Computed values

Calculations on trigonal YScAlN3 (#156) with PET-MAD-S 1.6 (machine-learned potential) yield a volume of the conventional unit cell (Z = 1) of 68.19 Å³.
Calculations on Zn2TeSe (R3m) with r2SCAN+rVV10 yield a volume of the conventional unit cell (hexagonal axes) of 303.0 Å³, a number of formula units Z of 3 and a volume per atom of 25.25 Å³.
Calculations on tetragonal MgAu5Cu4 (#123) with r²SCAN yield a volume of the conventional unit cell of 150.7 Å³, a number of atoms in the cell of 10 and a volume per atom of 15.07 Å³.
With MACE-MPA-0 (machine-learned potential), we obtain for hexagonal TaPdCu (#187) a volume of the conventional unit cell (3 atoms) of 45.10 Å³.
Calculations on monoclinic AgMnO2 (#12) with MS-PBEl (remark: not the ground state) yield a volume of the conventional unit cell of 102.4 Å³, a number of formula units Z of 2 and a volume per atom of 12.80 Å³.
Calculations on monoclinic HfZrTiNi4As2P2 (#6) with SevenNet-0 (machine-learned potential) yield a volume of the conventional unit cell (Z = 1) of 165.4 Å³ and a volume per atom of 15.03 Å³.
Calculations on Cs2O (P63/mmc) with PBE yield a volume of the conventional unit cell of 194.1 Å³ and a number of atoms in the cell of 6.
Calculations on LaCd2 (P6/mmm) with PBEsol yield a volume of the conventional unit cell (3 atoms) of 75.83 Å³ and a volume per atom of 25.28 Å³.
Calculations on Sr2Ni3 (P-3m1) with PET-OMat-S (machine-learned potential) yield a volume of the conventional unit cell (5 atoms) of 123.1 Å³.
With WC, we obtain for Sr3Mg4Y (P4/mmm) a volume of the conventional unit cell of 261.4 Å³ and a number of atoms in the cell of 8.
With r2SCAN+U, we obtain for tetragonal CaFeO2 (#141) a volume of the conventional unit cell (32 atoms) of 384.6 Å³.
With MACE-MPA-0 (machine-learned potential), we obtain for hexagonal Hf12CoAgBi4 (#189) a volume of the conventional unit cell (Z = 1) of 393.7 Å³.
With vdW-DF-cx, we obtain for HgLi3 (I4/mmm) a volume of the conventional unit cell (8 atoms) of 133.8 Å³.
Calculations on orthorhombic CuTlAl (#69) with LDA yield a volume of the conventional unit cell (24 atoms) of 451.7 Å³.
Calculations on GaB2As3 (P3m1) with PET-OMat-S+D3(BJ) (machine-learned potential) yield a volume of the conventional unit cell (Z = 2) of 196.7 Å³ and a volume per atom of 16.39 Å³.
With PBEsol, we obtain for rhombohedral Ga4InN5 (#166) a volume of the conventional unit cell (hexagonal axes) of 300.5 Å³ and a number of formula units Z of 3.
With PBEsol, we obtain for rhombohedral LiFeF6 (#148) a volume of the conventional unit cell (hexagonal axes, 24 atoms) of 284.5 Å³.
With PBEsol, we obtain for PbB2GeO6 (R-3) a volume of the conventional unit cell (hexagonal axes) of 331.0 Å³ and a number of formula units Z of 3.
Calculations on monoclinic PtCu3 (#12) with LDA yield a volume of the conventional unit cell (8 atoms) of 95.89 Å³.
Calculations on tetragonal Zr2Co (#140) with PET-OMat-S (machine-learned potential) yield a volume of the conventional unit cell of 222.1 Å³ and a number of atoms in the cell of 12.
With r²SCAN, we obtain for triclinic Cu3RuO4 (#2) a volume of the conventional unit cell of 184.3 Å³ and a number of formula units Z of 2.
With r²SCAN, we obtain for tetragonal Zn2GeO4 (#121) a volume of the conventional unit cell of 184.2 Å³, a number of atoms in the cell of 14 and a volume per atom of 13.16 Å³.
With LDA, we obtain for orthorhombic LaPt2Au3 (#44) a volume of the conventional unit cell (12 atoms) of 220.9 Å³.
With PBEsol, we obtain for hexagonal NbAl (#187) a volume of the conventional unit cell of 33.84 Å³ and a number of atoms in the cell of 2.
Calculations on trigonal BaMgO2 (#152) with rigid-ion Morse (force field) yield a volume of the conventional unit cell (12 atoms) of 208.9 Å³.
Calculations on trigonal ZrSn3S8 (#156) with rev-vdW-DF2 yield a volume of the conventional unit cell (Z = 1) of 275.8 Å³ and a volume per atom of 22.98 Å³.
With r²SCAN, we obtain for triclinic AgPbF6 (#2) (remark: doubtful: it relaxed to a cell whose proportions differ from the given one's by over 8%) a volume of the conventional unit cell (Z = 1) of 124.3 Å³ and a volume per atom of 15.53 Å³.
With PBE, we obtain for monoclinic CoAl2CrO6 (#8) a volume of the conventional unit cell (Z = 2) of 198.6 Å³ and a volume per atom of 9.930 Å³.
Calculations on NiPtCu8 (P4/m) with r2SCAN+rVV10 yield a volume of the conventional unit cell of 116.2 Å³ and a number of formula units Z of 1.
With PET-OMat-S (machine-learned potential), we obtain for monoclinic TiW3 (#12) a volume of the conventional unit cell (Z = 4) of 257.7 Å³.
With optB88-vdW, we obtain for Zn2SSe (P-4m2) a volume of the conventional unit cell of 88.65 Å³ and a number of atoms in the cell of 4.
Calculations on monoclinic TaPtSe4 (#10) with LDA yield a volume of the conventional unit cell (Z = 1) of 127.6 Å³ and a volume per atom of 21.27 Å³.